Calculated properties

- GaBi [P2/m]: DFT (r2SCAN) volume 26.1 Å³/atom
- CoLaC₂ [Amm2]: DFT (r2SCAN) density 6.77 g/cm³, energy above competing phases 21 meV/atom, cohesive energy 6.26 eV/atom, states at Fermi level 0.30 per eV per atom
- Cd₃Gd [P6₃/mmc]: DFT (r2SCAN) bulk modulus 61 GPa
- GaLaBa₂S₅ [Cmc2₁]: hybrid DFT (HSE06) calculated band gap 2.44 eV
- ScIr2Hf [Fm-3m]: SCAN calculated band gap 0.00 eV
- Ga₁₂PdLa₂ [P4/nbm]: DFT (r2SCAN) states at the Fermi level 0.27 per eV per atom
- C₈H₆AgN₃O₂ [P2₁/c]: r2SCAN+rVV10 shifted to the HSE06 gap refractive index at long wavelengths 1.83, electronic permittivity 3.35, refractive index at 589 nm 1.88, birefringence at long wavelengths 0.233, birefringence at 589 nm 0.260, Abbe number 23
- PbInZn₄Hf₆ [I4/mmm], +3% biaxial strain in (001), no Poisson relaxation: hybrid DFT (HSE06) density of states within about 0.4 eV of the Fermi level 0.600 states/eV per atom, energy relative to the unstrained cell 24.67 meV/atom, mean in-plane stress, positive in tension 6.347 GPa
- BeMg₃S₄ [R-3m]: r2SCAN+D4 calculated smallest direct gap 3.343 eV
- CsC₆HO₄Cl₂·2H₂O [P2₁/c]: r2SCAN+rVV10 mean Bader basin volume (Cs) 35.4 Å³, mean Bader basin volume (H) 1.8 Å³, mean Bader basin volume (C) 7.3 Å³, mean Bader basin volume (O) 17.3 Å³, mean Bader basin volume (Cl) 26.7 Å³
- Rh₄SiSb₃ [Pm], Mössbauer hyperfine parameters of 121Sb: DFT (r2SCAN) mean isomer shift against InSb 1.13 mm/s
- YMgRh4Ga2 [P4/mmm]: DFT (r2SCAN) absorption of a small sphere in water (400 to 700 nm) 14 μm²/μm³, absorption of a small sphere in water (700 to 1350 nm) 5.4 μm²/μm³
- Ni₂CoLa₂ [Immm]: DFT (r2SCAN) quadrupole coupling size (Co) 15.4 MHz, highest NQR line (Co) 3.23 MHz, field gradient Vzz (Ni) -2.38 ×10²¹ V/m², field gradient's asymmetry (Ni) 0.92, quadrupole coupling size (Ni) 9.33 MHz, highest NQR line (Ni) 5.28 MHz
- AlPtPdY [P-3m1]: DFT (r2SCAN) shear modulus 44.3 GPa, Young's modulus 119 GPa, Poisson ratio 0.34, density 9.27 g/cm³, hydrostatic bulk modulus 122 GPa, universal anisotropy index 0.07
- Sr₆CaSnB₆O₁₈ (31-42) surface [R-3], terminated by Sr (out of Sr₃B₃O₅), with O, a half-occupied layer of O, a half-occupied layer of O, Sr₂B₃O₅ (out of Sr₃B₃O₅) and O beneath, from the bulk band edges: hybrid DFT (HSE06) surface electron affinity 0.58 eV
- Ru₇Ti₆Sc (10-10) surface [R-3]: DFT (r2SCAN) work function 4.07 eV
- In₂Au₄Na (103) surface [I4/mmm]: DFT (r2SCAN) (remark: perhaps lowered by a distortion) surface energy 0.54 J/m2
- ZnPdMgSr [R3m]: DFT (r2SCAN) permittivity at 633 nm (ε1) -10, permittivity at 633 nm (ε2) 5.8
- non-crystalline zinc tin indium gallium oxide (Sn/(Zn+Sn+In+Ga) = 0.3, In/(Zn+Sn+In+Ga) = 0.29, Ga/(Zn+Sn+In+Ga) = 0.1): r2SCAN+rVV10 (remark: a learned potential made the glass; this method failed its lab check; its conductivities tend to be low) Allen-Feldman thermal conductivity (100 K) 0.457 W/(m K), Allen-Feldman thermal conductivity (150 K) 0.603 W/(m K), Allen-Feldman thermal conductivity (200 K) 0.703 W/(m K), Allen-Feldman thermal conductivity (250 K) 0.772 W/(m K), Allen-Feldman thermal conductivity (400 K) 0.877 W/(m K), Allen-Feldman thermal conductivity (500 K) 0.909 W/(m K)
- super-Cmcm InSb: DFT (r2SCAN) electron phonon coupling lambda 0.92, three lowest branches share of lambda 23 %, superconducting temperature 4.0 K, superconducting temperature anisotropic 4.0 K, superconducting temperature by McMillan's formula 4.2 K, superconducting temperature by Allen and Dynes formula 4.4 K; vs measured: InSb (like A5): superconducting temperature = 4.8 K (metastable, quenched from 170 kbar into liquid nitrogen)
- Ti3InC2 [P63/mmc]: DFT (r2SCAN) states at the Fermi level per eV per atom of its element (Ti 3d) 0.45, states at the Fermi level per eV per atom of its element (In 5s) 0.033, states at the Fermi level per eV per atom of its element (In 5p) 0.15, states at the Fermi level per eV per atom of its element (C 2p) 0.032
- CaRhN [P42/mmc]: DFT (PBEsol) formation energy -0.70 eV/atom
- MgBaS₂ (100) surface [Pnma], film thickness 7.1 Å: HISS+SOC (remark: doubtful: it includes the strain energy of another functional's geometry) surface energy 0.60 J/m2
- Fe₂BaS₃ [Pm], Ba 3d5/2 core electrons: hybrid DFT (HSE06) binding energy from the valence band top 776.03 eV